KEuZnS3 [Cmcm] | r2SCAN+rVV10 | conventional cell volume (24 atoms) 597.6 Å³ | volume per atom 24.90 Å³
BaSrBiScO₆ [I4̄] | r²SCAN | volume of the conventional unit cell (Z = 2) 285.8 Å³ | volume per atom 14.29 Å³
mercury platinum chloride (HgPtCl₆) [C2/c] | r2SCAN+rVV10 | volume of the unit cell 766.4 Å³ | number of atoms in the cell 32
tungsten iron boride (W₂FeB₂) [P4/mbm] | PBE | conventional cell volume 105.6 Å³ | number of formula units Z 2 | volume per atom 10.56 Å³
ReOs₄Al₃ intermetallic [Im3̄m] | r²SCAN | volume of the conventional unit cell 220.8 Å³ | number of atoms in the cell 16
cadmium telluride (CdTe) | r2SCAN0 | volume of the unit cell (8 atoms) 279.5 Å³
AgZn₇Ga₄ intermetallic [P3̄m1] | r²SCAN | conventional cell volume 188.4 Å³ | number of formula units Z 1 | volume per atom 15.70 Å³
MgSn intermetallic [Pmmn] | LDA | unit cell volume (Z = 2) 92.55 Å³
hafnium titanium nitride (HfTi₂N₄) [C2/c] | r²SCAN | unit cell volume (28 atoms) 320.9 Å³
Sc8P2As2Bi3Sb [C2/m] | PET-OMat-S (machine-learned potential) | cell volume V (32 atoms) 741.9 Å³
V₂WRh intermetallic [P4/mmm] | BLYP | cell volume V 59.65 Å³ | number of atoms in the cell 4
LaIBr [P2₁/m] | vdW-DF-C09 | conventional cell volume 211.3 Å³ | number of formula units Z 2
Li2Cr3V2S8 [P-3m1] | r2SCAN+rVV10 | unit cell volume (Z = 1) 251.5 Å³ | volume per atom 16.77 Å³
LaScCu₂O₂Te₂ [P4mm] | r²SCAN | unit cell volume 149.8 Å³ | number of formula units Z 1
scandium zirconium nitride (ScZrN₂) [P4/mmm] | PBEsol | volume of the conventional unit cell (4 atoms) 45.76 Å³
Pd₆AuIn₂ intermetallic [C2/m] | r²SCAN | cell volume V 292.7 Å³ | number of atoms in the cell 18
Al₂CTe [I4̄2d] | r²SCAN | unit cell volume (16 atoms) 298.7 Å³
strontium gallium tantalum oxide (Sr₂GaTaO₆) [I4/m] | SevenNet-l3i5+D3(BJ) (machine-learned potential) | volume of the unit cell 248.6 Å³ | number of formula units Z 2
GaB₂N₂As [P3m1] | BEEF-vdW | unit cell volume (Z = 2) 150.7 Å³ | volume per atom 12.55 Å³
cesium mercury indium bromide (CsHgInBr₄) [C2/m] | r2SCAN+rVV10 | conventional cell volume 1070 Å³ | number of formula units Z 4
NbAlCo₄ intermetallic [F4̄3m] | PET-OMat-S (machine-learned potential) | volume of the conventional unit cell 292.4 Å³ | number of atoms in the cell 24
CdAlS₂Cl [P2/m] | MACE-MPA-0 (machine-learned potential) | unit cell volume 119.6 Å³ | number of atoms in the cell 5
6H-ZnSe [P63mc] | PBE | unit-cell volume (Z = 6) 283.7 Å³ | volume per atom 23.64 Å³
PdPtNi intermetallic [P3m1] | EAM (force field) | unit cell volume (Z = 1) 40.71 Å³ | volume per atom 13.57 Å³